Simulation summary

* CsCl$_4$ (#14): r²SCAN+rVV10 rate of change of the band gap with pressure 11.1 meV/GPa, calculated volumetric deformation potential of the energy gap -0.13 eV, calculated change in the smallest direct energy gap per unit volumetric strain -0.26 eV, bulk modulus 12.0 GPa
* CaAu3Ge2 (C2/m): DFT (r2SCAN) maximum ρλ over the transport axes 25.3 ×10⁻¹⁶ Ω m²
* HfZr3O8 (P-1), electrons: r²SCAN + SOC peak τ-scaled power factor σS²/τ at room temperature 8.7 ×10¹⁰ W/(m K² s), peak τ-scaled power factor σS²/τ at 600 K 19 ×10¹⁰ W/(m K² s), peak τ-scaled power factor σS²/τ at 900 K 29 ×10¹⁰ W/(m K² s)
* BiLuO$_2$ (#166), mobile electrons: HSE06 + SOC peak τ-scaled power factor σS²/τ at room temperature 0.88 ×10¹⁰ W/(m K² s), peak τ-scaled power factor σS²/τ at 600 K 0.088 ×10¹⁰ W/(m K² s), peak τ-scaled power factor σS²/τ at 900 K 0.21 ×10¹⁰ W/(m K² s)